Calculated properties

[DFT (r2SCAN)] Ca3Mg8Zn3 [Immm, #71]: ρλ figure of merit along the worst transport axis = 17.9 ×10⁻¹⁶ Ω m²
[DFT (r2SCAN)] Sc2WRuC3 [Cm]: elastic modulus c46 = -7.1 GPa